Computed values

[r2SCAN+U] CsFeO2 (P21): magnetisation with non-collinear order allowed = 0.00 T, net magnetic moment per magnetic atom with unconstrained spin directions = 0.00 Bohr magnetons